Computed values

Within r2SCAN meta-GGA, Al3 Hf1 Ni1 Rh2 Zr2 [Amm2] is found to have a Hf 5d PDOS at E$_F$ (states/eV/Hf atom) of 0.51, a Zr 4d PDOS at E$_F$ (states/eV/Zr atom) of 0.59, a Ni 3d PDOS at E$_F$ (states/eV/Ni atom) of 0.38, a Rh 4d PDOS at E$_F$ (states/eV/Rh atom) of 0.39 and an Al 3p PDOS at E$_F$ (states/eV/Al atom) of 0.37. Ga3 Ge3 S2 Sb3 Se1 [P31m] (-1% uniaxial strain along [11-20]) was studied in r2SCAN+D3(BJ), where its minimum optical phonon frequency ω$_{min}$ at the Γ point (imaginary modes negative) equals 55.95 cm^-1. Within BEEF-vdW, Ni1 Rh5(110) surface [P4/mmm] (5.7 Å film) (remark: doubtful: it includes the strain energy of another functional's geometry) is found to have a surface energy per unit area of 2.27 J/m². Zr5TaSi4 [P4/m] was studied in GGA-PBEsol, where its volume per atom equals 17.7 Å^3/atom.